We ran r²SCAN on PtMoW2 (#11) and found that its cell volume V (16 atoms) is 249.4 Å³.
We ran r²SCAN on Zn4LiN3 (#156) and found that its cell volume V (Z = 1) is 86.96 Å³.
When Ga3Y5 (#15) is calculated with r²SCAN, the conventional cell volume (32 atoms) is 839.4 Å³.
When Mg5Hg2Se3Te4 (R3m) is calculated with PBEsol, the unit cell volume (hexagonal axes, 42 atoms) is 1286 Å³.
We ran r²SCAN on Y6BSe5 (#12) and found that its volume of the unit cell (Z = 2) is 562.3 Å³ and its volume per atom is 23.43 Å³.
When Sn4Ru6Pd (#156) is calculated with PET-OMat-S (machine-learned potential), the unit-cell volume (Z = 1) is 189.1 Å³.
We ran r²SCAN on Er4Co3B16 (Pmm2) and found that its volume of the unit cell is 222.0 Å³ and its number of atoms in the cell is 23.
When Al2Ni4Zr2ScSi2 (#71) is calculated with PBE, the unit cell volume is 330.9 Å³ and the number of formula units Z is 2.
We ran r2SCAN+SOC on cotunnite-type CdF2 and found that its conventional cell volume (12 atoms) is 143.7 Å³ and its volume per atom is 11.98 Å³.
We ran LDA on Sc2SbSe (#12) and found that its unit-cell volume is 170.9 Å³ and its number of atoms in the cell is 8.
When AgK2RbO2 (#139) is calculated with HSE12s, the conventional cell volume (Z = 2) is 278.3 Å³.
We ran PET-MAD-S 1.6 (machine-learned potential) on InAl5Sb6 (Pm) and found that its unit-cell volume is 364.3 Å³ and its number of atoms in the cell is 12.